We ran r2SCAN on Ga2OSc6 (space group Fm-3m, cubic) and found that its unit-cell volume is 667.8 Å³, its number of formula units Z is 4 and its volume per atom is 18.55 Å³.
We ran r2SCAN on CuPdTeO6 (space group C2/c) and found that its unit-cell volume (Z = 4) is 401.8 Å³.
We ran r2SCAN on Ge2SiY3 (space group Cmcm, orthorhombic) and found that its unit-cell volume (24 atoms) is 537.1 Å³ and its volume per atom is 22.38 Å³.
When Ag4Cu5Ti (space group P3m1, trigonal) is calculated with r2SCAN, the unit-cell volume is 145.4 Å³, the number of atoms in the cell is 10 and the volume per atom is 14.54 Å³.
When MgIr2O6 (space group P42/mnm) is calculated with MACE-MPA-0 (machine-learned potential), the unit-cell volume (18 atoms) is 195.9 Å³ and the volume per atom is 10.88 Å³.
When Rb6Co2O5 (space group P42/mnm) is calculated with PBE+U, the unit-cell volume is 597.5 Å³ and the number of atoms in the cell is 26.
When O6Pb2SnTi (space group P4/mmm, tetragonal) is calculated with PBE, the unit-cell volume is 132.9 Å³, the number of atoms in the cell is 10 and the volume per atom is 13.29 Å³.
When C4Si3Ti (space group Cm, monoclinic) is calculated with PET-OMat-S+D3(BJ) (machine-learned potential), the unit-cell volume (16 atoms) is 175.1 Å³ and the volume per atom is 10.94 Å³.
We ran rVV10 on Ca3ClI2In3S3 (space group Cm, monoclinic) and found that its unit-cell volume (24 atoms) is 741.4 Å³.
We ran r2SCAN on NbAu2 (space group P6/mmm) and found that its unit-cell volume is 51.71 Å³, its number of formula units Z is 1 and its volume per atom is 17.24 Å³.
We ran SevenNet-0 (machine-learned potential) on Li8O16SSe3 (space group P1, triclinic) and found that its unit-cell volume (28 atoms) is 373.8 Å³ and its volume per atom is 13.35 Å³.
We ran PBEsol on ordered In0.375Ga0.625N (space group P3m1, trigonal) and found that its unit-cell volume (16 atoms) is 205.9 Å³ and its volume per atom is 12.87 Å³.
When CdPb3Se4 (space group R-3m, rhombohedral) is calculated with GFN1-xTB (tight binding), the unit-cell volume (hexagonal axes) is 616.6 Å³ and the number of atoms in the cell is 24.
When C2Ge2Mn3Mo (space group P3m1, trigonal) is calculated with HSE06 (remark: doubtful: the cell isn't fully relaxed), the unit-cell volume is 103.0 Å³ and the number of atoms in the cell is 8.
We ran AM05 on AgCd2InSe4 (space group Cm, monoclinic) and found that its unit-cell volume (16 atoms) is 448.7 Å³.
When ordered Hg0.75Zn0.25Se0.5Te0.5 (space group Amm2, orthorhombic) is calculated with PET-MAD-S 1.6+D3(BJ) (machine-learned potential), the unit-cell volume (16 atoms) is 481.9 Å³ and the volume per atom is 30.12 Å³.
When Bi3Mg2PbRb3 (space group P2/c, monoclinic) is calculated with r2SCAN+rVV10, the unit-cell volume (Z = 2) is 675.4 Å³.
When LiMgSiTc (space group P4/nmm, tetragonal) is calculated with r2SCAN, the unit-cell volume is 114.5 Å³ and the number of atoms in the cell is 8.
We ran PBEsol on CuPt-ordered InGaSb2 (space group R3m) and found that its unit-cell volume (hexagonal axes) is 376.7 Å³ and its number of atoms in the cell is 12.
When GaO3Ta (space group R-3, rhombohedral) is calculated with r2SCAN, the unit-cell volume (hexagonal axes, 30 atoms) is 494.7 Å³ and the volume per atom is 16.49 Å³.
We ran r2SCAN+rVV10 on tungsten sulfide selenide (space group Cm, monoclinic) and found that its unit-cell volume is 233.4 Å³, its number of formula units Z is 4 and its volume per atom is 19.45 Å³.
When krypton (space group Fm-3m, cubic) is calculated with HSE06+D3, the unit-cell volume is 219.0 Å³, the number of atoms in the cell is 4 and the volume per atom is 54.76 Å³.
When Tl4C2Te5Se (space group C2) is calculated with PET-MAD-S 1.6 (machine-learned potential), the unit-cell volume is 766.7 Å³ and the number of formula units Z is 2.
When BaCF (space group C2/m, monoclinic) is calculated with r2SCAN+D3(BJ)-ATM, the unit-cell volume is 255.6 Å³ and the number of formula units Z is 4.
When Al2Cu3RhZr2 (space group P3m1, trigonal) is calculated with HSE06, the unit-cell volume is 126.2 Å³, the number of atoms in the cell is 8 and the volume per atom is 15.77 Å³.
When Mg6W (space group Fm-3m, cubic) is calculated with PBEsol, the unit-cell volume (28 atoms) is 603.5 Å³ and the volume per atom is 21.55 Å³.
We ran r2SCAN on C4TaTi3 (space group Pm-3m, cubic) and found that its unit-cell volume is 83.20 Å³ and its number of atoms in the cell is 8.
We ran r2SCAN+rVV10 on AgBi2Ni (space group P-3m1, trigonal) and found that its unit-cell volume is 88.67 Å³ and its number of formula units Z is 1.
When Rh2Si (space group Pnma, orthorhombic) is calculated with vdW-DF2, the unit-cell volume is 176.2 Å³ and the number of atoms in the cell is 12.
We ran r2SCAN on Ca3N (space group C2/m) and found that its unit-cell volume (16 atoms) is 439.2 Å³.
We ran PBE on CaP2Zn2 (space group P-3m1, trigonal) and found that its unit-cell volume is 96.70 Å³ and its number of formula units Z is 1.
We ran HSE06 on Zr3TaNi2 (space group Fmm2) and found that its unit-cell volume (24 atoms) is 417.6 Å³.